formula	space group	case	functional	remark	result
Sb2Te2S	R-3m	-	HSE06 + spin-orbit coupling	-	undoped conductivity over relaxation time (a, 300 K) 0.018 ×10¹⁸ per Ω m s; undoped conductivity over relaxation time (a, 600 K) 0.25 ×10¹⁸ per Ω m s; undoped conductivity over relaxation time (a, 900 K) 0.93 ×10¹⁸ per Ω m s; undoped conductivity over relaxation time (c, 300 K) 0.0086 ×10¹⁸ per Ω m s; undoped conductivity over relaxation time (c, 600 K) 0.10 ×10¹⁸ per Ω m s; undoped conductivity over relaxation time (c, 900 K) 0.35 ×10¹⁸ per Ω m s
Ta2B0.25Co0.75	I4/mcm	random solid solution	r2SCAN	-	mean nearest neighbour distances (Ta–B) 2.53 Å; mean nearest neighbour distances (Ta–Co) 2.59 Å; mean nearest neighbour distances (B–B) 2.84 Å; mean nearest neighbour distances (B–Co) 2.41 Å; mean nearest neighbour distances (Co–Co) 2.45 Å
film of tetragonal NbRu(101) on orthorhombic magnesium tetraboride (101)	-	-	r²SCAN+rVV10	this method failed a lab check: work of separation	work of separation 2.86 J/m²
Sn2Rh	Cmce	+2% strain along [100], no Poisson relaxation	r2SCAN	doubtful: the average over energy may be far from the value at the Fermi level itself, and can even change the other way	density of states within about 0.4 eV of the Fermi level 0.355 states/eV per atom
tungsten trisulfide	P6/mmm	-	PBEsol	-	density of states within about 0.4 eV of the Fermi level 0.506 states/eV per atom; highest zone-centre vibration of the computed cell 466.6 cm⁻¹
In4Sn3	P21/m	-	HSE06	-	calculated band gap 0.0 eV
Ti3NbRh4	Pmma	-	r2SCAN	-	permittivity at 633 nm (ε1) -2.1; permittivity at 633 nm (ε2) 24
hexagonal potassium hexafluorosilicate	P6_3mc	(11-20) surface, top layer 2 F, then K2SiF2, from the bulk band edges	r2SCAN	-	surface ionization energy 9.0 eV
Ca2Pd7GaP3	I-4m2	-	r2SCAN	-	permittivity at 633 nm (ε1) -0.92; permittivity at 633 nm (ε2) 15
FeVP2O8	P2_1/m	-	HSE06	-	sizes of the largest moments within atomic spheres (Fe) 4.01 μB; sizes of the largest moments within atomic spheres (V) 1.50 μB
Al2Ru3Pr5	I2_13	-	r2SCAN	-	reflectance (450 nm) 56 %; reflectance (550 nm) 58 %; reflectance (633 nm) 55 %; reflectance (650 nm) 55 %
Ta4Co3Se12	P-1	-	r²SCAN+rVV10	-	layer electron affinity 5.24 eV; layer net moment 1 μB per formula unit; layer thickness between outermost nuclei 5.22 Å; layer spacing in the crystal 6.57 Å; shortest contact between layers 3.53 Å
Ga3CrY3Ge2	P-62m	-	r2SCAN	-	elastic constant (C11) 144 GPa; elastic constant (C12) 43.8 GPa; elastic constant (C13) 50.6 GPa; elastic constant (C33) 173 GPa; elastic constant (C44) 72.1 GPa
BiLaK2Te4	P2/m	for T = 300 K	r²SCAN+rVV10	-	lattice thermal conductivity (a) 1.4 W/(m K); lattice thermal conductivity (b) 1.8 W/(m K); lattice thermal conductivity (c) 1.1 W/(m K)
Sr6CaHf(BO3)6	R-3	Si on B's site, in the growth that favours it most	r²SCAN with HSE06 band edges	-	formation energy with Fermi level at valence band top (charge +1) -2.69 eV; formation energy with Fermi level at valence band top (charge 0) 2.61 eV; formation energy with Fermi level at valence band top (charge -1) 6.84 eV
FeAsSe	P21/c	-	r2SCAN	-	rms displacement at 298 K (Se, a) 0.058 Å; rms displacement at 298 K (Se, b) 0.056 Å; rms displacement at 298 K (Se, c) 0.056 Å